First-principles data

r²SCAN+rVV10 predicts that As₂PTe₃Y₆ (space group C2/m) has a bulk modulus B0 of 76 GPa.

r²SCAN predicts that the W-Cu-Ga-Al compound W₂CuGaAl₄ (space group P222₁) has a bulk modulus B0 of 168 GPa.

SevenNet-0 (machine-learned potential) gives Ba₂I₂MgSe₂ (space group I4/mmm) a bulk modulus B0 of 28 GPa.

r²SCAN+D4 gives CuScGaF₇ (copper scandium gallium fluoride) (space group P1̄) a bulk modulus B0 of 20 GPa.

r²SCAN predicts that the La-Pd-In compound La₄PdIn₁₂ (space group Im3̄m) has a bulk modulus B0 of 62 GPa.

PBEsol predicts that TiRu₂Ge (titanium ruthenium germanide) (space group P4/mmm) has a bulk modulus B0 of 247 GPa.

r²SCAN predicts that TiTa₂InB₄ (titanium tantalum indium boride) (space group Pmmm) has a bulk modulus B0 of 187 GPa.

r²SCAN+rVV10 gives Ba₃Bi₂O₈ (barium bismuth oxide) (space group R3̄m) a bulk modulus B0 of 71 GPa.

r²SCAN predicts that the La-Mg-Rh-Pt compound La₂Mg₄RhPt (space group Amm2) has a bulk modulus B0 of 60 GPa.

HSE06 gives BaSrAuAs (barium strontium gold arsenide) (space group F4̄3m) a bulk modulus B0 of 40 GPa.

r²SCAN gives C₃FLa₂NaO₉ (space group P6̄m2) a bulk modulus B0 of 98 GPa.

r²SCAN+rVV10 predicts that the Ba-Bi compound Ba₅Bi₃ (space group P6₃/mcm) has a bulk modulus B0 of 27 GPa.